| compound | space group | functional | remark | result |
|---|---|---|---|---|
| NbTiCN | R3m | LDA | - | volume of the unit cell (hexagonal axes) 121.1 Å³; number of atoms in the cell 12; volume per atom 10.10 Å³ |
| NbO2(ClO2) | Cc | r²SCAN+rVV10 | - | volume of the unit cell (Z = 4) 353.5 Å³ |
| WHfSe₅ | I4mm | AM05 | - | unit-cell volume 551.6 Å³; number of formula units Z 2; volume per atom 39.40 Å³ |
| GaRh₄Mn₂Ge | P4/nmm | r²SCAN | - | volume of the conventional unit cell (16 atoms) 218.7 Å³ |
| CuCoNi | I4mm | PBEsol | - | conventional cell volume 64.20 Å³; number of atoms in the cell 6 |
| ZrKSbO₅ | C2/c | r²SCAN | - | unit cell volume (Z = 4) 506.7 Å³ |
| PrScO3 | Pnma | RPBE | - | volume of the unit cell (20 atoms) 274.8 Å³ |
| Mg3Y3CuSi2 | P-62m | PET-OMAD-S (machine-learned potential) | - | unit cell volume 185.9 Å³; number of formula units Z 1 |
| Lu4Zr3O10SCl2 | Pm | r²SCAN+rVV10 | - | volume of the unit cell 566.8 Å³; number of formula units Z 2 |
| Bi₂Pd₂Sr | P2₁/m | r²SCAN+rVV10 | - | volume of the conventional unit cell (Z = 2) 251.8 Å³ |
| PbSrO₃ | R-3 | HISS+SOC | - | volume of the unit cell (hexagonal axes) 463.0 Å³; number of atoms in the cell 30 |
| Ag₂Ca₃F₈ | P2/m | r²SCAN | - | unit-cell volume 235.3 Å³; number of atoms in the cell 13 |
| InTl | R-3m | MS2 | - | conventional cell volume (hexagonal axes, 6 atoms) 160.3 Å³ |
| AgNO3 | P21212 | MACE-MPA-0 (machine-learned potential) | doubtful: it relaxed to a cell whose proportions differ from the given one's by over 8% | unit cell volume 143.5 Å³; number of formula units Z 2 |
| NbP | I4₁md | PBE | - | volume of the unit cell (Z = 4) 127.8 Å³; volume per atom 15.97 Å³ |
| PbIn₂P₂ | P6₃/mmc | r²SCAN+rVV10 | - | cell volume (Z = 2) 256.2 Å³ |